Q: What does HSE06+D3 give for AuC2N3 (Cmcm) (under biaxial strain of -2.4% in the (001) plane)?
A: The calculated smallest direct gap is 3.531 eV, the energy relative to the unstrained cell is 1.798 meV/atom and the mean in-plane stress, positive in tension is -0.600 GPa.